At the GFN1-xTB (tight binding) level, RuO2 (P42/mnm) shows a unit cell volume (6 atoms) of 63.36 Å³.

At the r2SCAN+rVV10 level, SrSnSeS (P4mm) shows a conventional cell volume of 111.1 Å³ and a number of atoms in the cell of 4.

At the PBEsol level, HfO2 (Pca21) shows a volume of the unit cell (12 atoms) of 132.1 Å³ and a volume per atom of 11.01 Å³.

At the PW91 level, HfSnO4 (Cmmm) shows a cell volume (Z = 2) of 154.8 Å³.

According to r2SCAN+U, CuZnV2O6 (P-1) has a conventional cell volume (Z = 2) of 213.2 Å³.

According to PBEsol, Ti4TaMo3Al2 (P4mm) has a unit cell volume of 158.1 Å³ and a number of atoms in the cell of 10.

At the r²SCAN level, Ag2PdPtS4 (Cmmm) shows a unit cell volume of 654.4 Å³ and a number of atoms in the cell of 32.

At the r2SCAN+D3(BJ)-ATM level, cubic SrCl2 shows a volume of the conventional unit cell (Z = 4) of 337.5 Å³.

According to r2SCAN+rVV10, C7H11N3O3 (P-1) has a unit cell volume (Z = 2) of 417.6 Å³.

According to r²SCAN, LiNbN2 (P-3m1) has a volume of the unit cell of 89.36 Å³ and a number of atoms in the cell of 8.

At the r2SCAN+rVV10 level, NiAs-type SnCu (P63/mmc) shows a conventional cell volume (Z = 2) of 73.51 Å³ and a volume per atom of 18.38 Å³.

According to r²SCAN, AcZrRuO6 (P312) has a volume of the unit cell (9 atoms) of 133.0 Å³.

At the PBE level, BaSrTi2O6 (Cm) shows a unit cell volume of 258.3 Å³, a number of atoms in the cell of 20 and a volume per atom of 12.91 Å³.

At the r2SCAN+U+rVV10 level, BaMoCl6 (R-3) shows a conventional cell volume (hexagonal axes, Z = 3) of 675.4 Å³.

According to r²SCAN, Hf2Au (I4/mmm) has a unit cell volume (Z = 2) of 121.0 Å³ and a volume per atom of 20.17 Å³.

According to HSE06, MgHgZn2TeSe3 (P1) has a volume of the conventional unit cell of 214.7 Å³, a number of atoms in the cell of 8 and a volume per atom of 26.83 Å³.

At the PBE level, Sc2Hf5O13 (P1) shows a volume of the conventional unit cell (20 atoms) of 274.2 Å³.

According to EAM (force field), MgAgCu2 (I4/mmm) has a unit cell volume (Z = 2) of 127.7 Å³.

At the r²SCAN level, CaCl2F12 (P4/nbm) shows a unit-cell volume of 411.3 Å³ and a number of atoms in the cell of 30.

According to PBEsol, YCdPb (I4/mmm) has a unit cell volume (12 atoms) of 305.2 Å³.

At the r²SCAN level, CrMnCoSi (F-43m) shows a cell volume V (Z = 4) of 178.7 Å³ and a volume per atom of 11.17 Å³.

According to r²SCAN, marcasite LiO2 (Pnnm) has a cell volume V (Z = 2) of 53.70 Å³.

According to LAK, Ga4SnSe7 (Pc) has a conventional cell volume of 681.6 Å³, a number of atoms in the cell of 24 and a volume per atom of 28.40 Å³.

According to r²SCAN, CaPb2Te3 (Immm) has a unit cell volume of 411.8 Å³ and a number of atoms in the cell of 12.